Simulation summary

crystal & space group & method & result \\
\hline
CuGePTe & R3m, No. 160 & WC & volume of the unit cell (hexagonal axes) 279.7 Å³; number of formula units Z 3 \\
CsK2IBr4 & C2/c, No. 15 & r²SCAN+rVV10 & volume of the conventional unit cell (Z = 4) 1318 Å³ \\
Rb2TiIrO6 & Cmc21 & r²SCAN & unit cell volume 554.4 Å³; number of formula units Z 4 \\
In2GaAl2As5 & I-4m2, No. 119 & r²SCAN & volume of the conventional unit cell 499.4 Å³; number of formula units Z 2 \\
CsCl-type SrCd & - & PBEsol & cell volume 62.88 Å³; number of atoms in the cell 2 \\
cubic Tl2O3 & - & BLYP & volume of the conventional unit cell 1303 Å³; number of atoms in the cell 80; volume per atom 16.29 Å³ \\
Mg3SSe2 & Immm & PET-OMAD-S (machine-learned potential) & volume of the conventional unit cell 231.0 Å³; number of formula units Z 2 \\
KNaMnO2 & C2/m & r²SCAN+U & unit cell volume 351.6 Å³; number of atoms in the cell 20 \\
Fe6CoGe & R-3m, No. 166 & r²SCAN & volume of the unit cell (hexagonal axes, 24 atoms) 283.2 Å³; volume per atom 11.80 Å³ \\
BSb & P42/mnm, No. 136 & r²SCAN & volume of the unit cell 152.4 Å³; number of formula units Z 4; volume per atom 19.06 Å³ \\
BiMg2O2(PO4) & Cmcm, No. 63 & r²SCAN+rVV10 & unit-cell volume 486.0 Å³; number of formula units Z 4 \\
Ca8Ir & Fm-3m, No. 225 & SG4 & volume of the conventional unit cell 1364 Å³; number of formula units Z 4 \\
half-Heusler TiNiPb & - & LDA & cell volume (Z = 4) 207.8 Å³ \\
La2YZnS5 & Cmc21, No. 36 & r²SCAN & volume of the conventional unit cell (Z = 4) 811.1 Å³; volume per atom 22.53 Å³ \\
ScAlO3 & R3, No. 146 & SevenNet-0 (machine-learned potential) & volume of the conventional unit cell (hexagonal axes, Z = 6) 318.5 Å³ \\
WSTe & R3m & PBE+D3(BJ) & cell volume (hexagonal axes, Z = 3) 183.1 Å³ \\
MgIn6Bi2 & C2/c & r²SCAN+rVV10 & volume of the conventional unit cell 976.7 Å³; number of formula units Z 4 \\
ZrSi2 & Fddd & PBE & cell volume 399.7 Å³; number of atoms in the cell 24 \\
B2AsP & P-4m2, No. 115 & r²SCAN & cell volume V 151.8 Å³; number of atoms in the cell 12 \\
BaSrCu2O3 & P-1, No. 2 & MACE-MPA-0+D3(BJ) (machine-learned potential) & unit cell volume 275.8 Å³; number of atoms in the cell 14 \\
ordered Zr0.5Ti0.5Te2 & P2/m, No. 10 & rev-vdW-DF2 & unit cell volume (6 atoms) 168.8 Å³ \\
Ir2InB & P-62m, No. 189 & r²SCAN & volume of the unit cell 360.5 Å³; number of atoms in the cell 24 \\
Hf2Pd & I4/mmm & r²SCAN & cell volume 115.6 Å³; number of formula units Z 2 \\
SrCd2YTe4 & P2/m, No. 10 & r²SCAN+SOC & cell volume 257.6 Å³; number of formula units Z 1; volume per atom 32.20 Å³ \\